DFT results

HgZnSSe [P3m1]
functional: MACE-MPA-0 (machine-learned potential)
unit-cell volume: 403.0 Å³
number of formula units Z: 4

Mg2Al2Te2S3 [P-3m1]
functional: r2SCAN
unit-cell volume: 221.9 Å³
number of atoms in the cell: 9
volume per atom: 24.66 Å³

ScInF6 [R-3]
functional: r2SCAN
unit-cell volume (hexagonal axes, Z = 3): 368.4 Å³
volume per atom: 15.35 Å³

C2SiGe3 [Imm2]
functional: HSE06
unit-cell volume: 183.2 Å³
number of atoms in the cell: 12